Calculated properties

| crystal | symmetry | method | result |
|---|---|---|---|
| thallium calcium bromide | No. 62 | r2SCAN+rVV10 | unit-cell volume 651.8 Å³; number of atoms in the cell 20 |
| Ga₂MoO₆ (gallium molybdenum oxide) | No. 162 | r2SCAN+rVV10 | unit-cell volume (Z = 1) 89.10 Å³ |